At the r2SCAN+U level, MnO7P2 (No. 2) shows a principal EFG component V_zz at the Mn site of -0.67 ×10²¹ V/m², an EFG asymmetry (Mn) of 0.12, a Mn quadrupolar coupling constant C_Q (absolute value) of 5.31 MHz and a highest-frequency Mn NQR line of 1.59 MHz. According to DFT-HSE06, the N–Hf complex (N_O–Hf_La) in hexagonal La2O3 (remark: the host may rearrange around Hf_La–N_O(+6); Hf_La–N_O(+6) may not be converged; Hf_La–N_O(+5) may not be converged) has an ε(6+/5+) − E_v of 1.15 eV and an E_c − ε(6+/5+) of 4.16 eV. At the r2SCAN+U level, Ag2CeCl6Na (No. 14) shows a magnetization M of 0.1 μB per atom. According to DFT-r2SCAN, Ca2O5SnZn (No. 36) (at a temperature of 600 K) has a phonon thermal conductivity in the a direction inside one 100 nm grain of 3.5 W m⁻¹ K⁻¹, a lattice contribution to the thermal conductivity along b within one grain of size 100 nm of 1.6 W m⁻¹ K⁻¹ and a κ_L along c in a single 100 nm grain of 1.2 W m⁻¹ K⁻¹. According to DFT-r2SCAN, Mg6Zn2Sn (Immm) has an interband ε_2 at 0.5 eV of 146, an interband ε_2 at 0.75 eV of 71, an interband ε_2 at 1 eV of 56, an interband ε_2 at 1.25 eV of 43, an interband ε_2 at 1.5 eV of 36 and an interband ε_2 at 2 eV of 21. According to DFT-r2SCAN, Pd2Cm2O7 (Fd-3m) has a total magnetization of 0.00 μB per formula unit. At the DFT-r2SCAN level, Ca3AlN3 (Cmce) shows a Pugh's ductility index (B/G) of 2.65, a longitudinal sound velocity of 7.17 km/s, a sound velocity v_T (shear mode) of 3.59 km/s, a mean acoustic wave velocity of 4.03 km/s, a Debye temperature of 495 K and a glass limit of κ_lat of 1.4 W m⁻¹ K⁻¹. According to DFT-PBEsol, TiSn7O16 (Immm) (temperature: 300) has a c-axis lattice thermal conductivity at room temperature (BTE, PBEsol) of 20.62 W m⁻¹ K⁻¹.